Calculated properties

crystal & space group & method & result \\
\hline
Mn-Au-Zn compound MnAu$_{2}$Zn$_{5}$ & I4/mmm, #139 & r²SCAN & mean Bader charge on manganese atoms 0.45 e; mean Bader charge on gold atoms -0.53 e; mean Bader charge on zinc atoms 0.12 e \\
Sc-Pd-Cu-Al compound Sc$_{3}$Pd$_{2}$CuAl$_{3}$ & P$\bar{6}$2m, #189 & r²SCAN & mean Bader charge on scandium atoms 1.57 e; mean Bader charge on palladium atoms -2.15 e; mean Bader charge on copper atoms -2.52 e; mean Bader charge on aluminum atoms 0.70 e \\
K2NaRuF6 & P21/c, no. 14 & r²SCAN & mean Bader charge on potassium atoms 0.90 e; mean Bader charge on sodium atoms 0.90 e; mean Bader charge on ruthenium atoms 1.78 e; mean Bader charge on fluorine atoms -0.75 e \\
Mg3Ga2Sn & P4/mmm & r²SCAN & mean Bader charge on magnesium atoms 1.50 e; mean Bader charge on gallium atoms -1.64 e; mean Bader charge on tin atoms -1.24 e \\
Sr-Ca-Pd-Pt compound Sr$_{2}$CaPd$_{2}$Pt$_{7}$ & R$\bar{3}$m, #166 & r²SCAN & mean Bader charge on strontium atoms 1.38 e; mean Bader charge on calcium atoms 1.50 e; mean Bader charge on palladium atoms -0.19 e; mean Bader charge on platinum atoms -0.55 e \\
titanium sulfide TiS$_{2}$ & P6$_{3}$mc, #186 & r2SCAN+rVV10 & mean Bader charge on titanium atoms 1.86 e; mean Bader charge on sulfur atoms -0.93 e \\
gadolinium scandium germanide GdScGe & I4/mmm, #139 & r²SCAN & mean Bader charge on gadolinium atoms 1.31 e; mean Bader charge on scandium atoms 1.06 e; mean Bader charge on germanium atoms -2.28 e \\
ZrTeS$_{2}$ & P2$_{1}$/m, #11 & r2SCAN+rVV10 & mean Bader charge on zirconium atoms 2.04 e; mean Bader charge on tellurium atoms -0.03 e; mean Bader charge on sulfur atoms -1.01 e \\
magnesium neptunium nitride Mg$_{5}$NpN$_{5}$ & C2/m, #12 & r²SCAN & mean Bader charge on magnesium atoms 1.68 e; mean Bader charge on neptunium atoms 2.29 e; mean Bader charge on nitrogen atoms -2.04 e \\
zinc hafnium oxide Zn$_{2}$HfO$_{4}$ & C2/m, #12 & r²SCAN & mean Bader charge on zinc atoms 1.32 e; mean Bader charge on hafnium atoms 2.73 e; mean Bader charge on oxygen atoms -1.34 e \\
PbHg$_{2}$S$_{2}$I$_{2}$ & P4/mbm, #127 & r2SCAN+rVV10 & mean Bader charge on lead atoms 1.13 e; mean Bader charge on mercury atoms 0.57 e; mean Bader charge on sulfur atoms -0.63 e; mean Bader charge on iodine atoms -0.50 e \\
Cu$_{2}$MnSnSe$_{3}$S & Cm, #8 & r²SCAN & mean Bader charge on copper atoms 0.46 e; mean Bader charge on manganese atoms 1.13 e; mean Bader charge on tin atoms 1.29 e; mean Bader charge on selenium atoms -0.79 e; mean Bader charge on sulfur atoms -0.95 e \\
Ti-Nb-Zn compound Ti$_{2}$NbZn$_{2}$ & P$\bar{1}$, #2 & r²SCAN & mean Bader charge on titanium atoms 0.98 e; mean Bader charge on niobium atoms -0.22 e; mean Bader charge on zinc atoms -0.87 e \\
Fr4HfSe4 & I-42m & r2SCAN+rVV10 & mean Bader charge on francium atoms 0.79 e; mean Bader charge on hafnium atoms 1.93 e; mean Bader charge on selenium atoms -1.27 e \\
cesium rubidium vanadium oxide Cs$_{2}$RbVO$_{4}$ & P2$_{1}$/m, #11 & r²SCAN & mean Bader charge on cesium atoms 0.86 e; mean Bader charge on rubidium atoms 0.85 e; mean Bader charge on vanadium atoms 2.21 e; mean Bader charge on oxygen atoms -1.19 e \\
Ag$_{2}$HgGeTe$_{2}$Se$_{2}$ & C2, #5 & r2SCAN+rVV10 & mean Bader charge on silver atoms 0.23 e; mean Bader charge on mercury atoms 0.29 e; mean Bader charge on germanium atoms 0.74 e; mean Bader charge on tellurium atoms -0.19 e; mean Bader charge on selenium atoms -0.56 e \\
Mg-Au compound Mg$_{3}$Au & P6$_{3}$/mmc, #194 & r²SCAN & mean Bader charge on magnesium atoms 1.46 e; mean Bader charge on gold atoms -4.37 e \\
Ca-Mg-Bi compound CaMg$_{5}$Bi$_{4}$ & P$\bar{3}$m1, #164 & r2SCAN+rVV10 & mean Bader charge on calcium atoms 1.42 e; mean Bader charge on magnesium atoms 1.53 e; mean Bader charge on bismuth atoms -2.27 e \\
neptunium zinc phosphide NpZn$_{3}$P$_{3}$ & P6$_{3}$/mmc, #194 & r²SCAN & mean Bader charge on neptunium atoms 1.59 e; mean Bader charge on zinc atoms 0.65 e; mean Bader charge on phosphorus atoms -1.18 e \\
La-Sc-Ag-Al compound LaScAgAl & F$\bar{4}$3m, #216 & r²SCAN & mean Bader charge on lanthanum atoms 1.21 e; mean Bader charge on scandium atoms 1.42 e; mean Bader charge on silver atoms -1.19 e; mean Bader charge on aluminum atoms -1.44 e \\
Mg-Ir-Ga compound Mg$_{4}$IrGa & I4/mcm, #140 & r²SCAN & mean Bader charge on magnesium atoms 1.36 e; mean Bader charge on iridium atoms -3.78 e; mean Bader charge on gallium atoms -1.66 e \\
Y2AlSi & P21/m & r²SCAN & mean Bader charge on yttrium atoms 1.51 e; mean Bader charge on aluminum atoms -0.53 e; mean Bader charge on silicon atoms -2.49 e \\
strontium copper hydride SrCuH$_{3}$ & Cmc2$_{1}$, #36 & r²SCAN & mean Bader charge on strontium atoms 1.50 e; mean Bader charge on copper atoms 0.12 e; mean Bader charge on hydrogen atoms -0.54 e \\
rhodium palladium antimonide RhPd$_{3}$Sb$_{2}$ & C2/m, #12 & r²SCAN & mean Bader charge on rhodium atoms -0.30 e; mean Bader charge on palladium atoms -0.25 e; mean Bader charge on antimony atoms 0.53 e \\
schmitterite (UTeO$_{5}$) & - & r2SCAN+rVV10 & mean Bader charge on uranium atoms 3.08 e; mean Bader charge on tellurium atoms 2.50 e; mean Bader charge on oxygen atoms -1.12 e \\
potassium scandium plutonium chloride KScPuCl$_{6}$ & P$\bar{3}$1c, #163 & r2SCAN+U & mean Bader charge on potassium atoms 0.88 e; mean Bader charge on scandium atoms 1.96 e; mean Bader charge on plutonium atoms 1.70 e; mean Bader charge on chlorine atoms -0.76 e \\
strontium calcium manganese selenide SrCaMnSe$_{3}$ & Pnma, #62 & r2SCAN+rVV10 & mean Bader charge on strontium atoms 1.51 e; mean Bader charge on calcium atoms 1.53 e; mean Bader charge on manganese atoms 1.03 e; mean Bader charge on selenium atoms -1.36 e \\
barium manganese sulfide BaMnS$_{3}$ & Pnma, #62 & r²SCAN & mean Bader charge on barium atoms 1.55 e; mean Bader charge on manganese atoms 1.34 e; mean Bader charge on sulfur atoms -0.96 e \\
nickel rhodium boride Ni$_{3}$Rh$_{2}$B$_{2}$ & C2/m, #12 & r²SCAN & mean Bader charge on nickel atoms 0.12 e; mean Bader charge on rhodium atoms -0.12 e; mean Bader charge on boron atoms -0.06 e \\
TiPt8Zn2 & C2/m & r²SCAN & mean Bader charge on titanium atoms 1.70 e; mean Bader charge on platinum atoms -0.39 e; mean Bader charge on zinc atoms 0.71 e \\
nickel platinum selenide Ni$_{2}$PtSe$_{4}$ & P$\bar{1}$, #2 & r²SCAN & mean Bader charge on nickel atoms 0.43 e; mean Bader charge on platinum atoms 0.12 e; mean Bader charge on selenium atoms -0.24 e \\
C$_{15}$H$_{18}$O$_{4}$ & P2$_{1}$, #4 & r2SCAN+rVV10 & mean Bader charge on carbon atoms 0.22 e; mean Bader charge on hydrogen atoms 0.08 e; mean Bader charge on oxygen atoms -1.18 e \\